Calculated properties

When Ba$_2$CaSSe$_3$Sn (Pm) is calculated with hybrid DFT (HSE06) (remark: doubtful: it includes the strain energy of another functional's geometry), the Ba$_2$CaSnSe$_4$–Ba$_2$CaSnS$_4$ mixing energy (P2/m endmembers as reference) is 2.523 meV/atom.